Computed values

compound, space group, method, calculated smallest valence-to-conduction band separation at the same k-point [eV], calculated SOC-corrected band gap [eV]
CsNa₂Li₄B₇O₁₄, "P1̄, triclinic", hybrid DFT (HSE06), 6.63, 6.58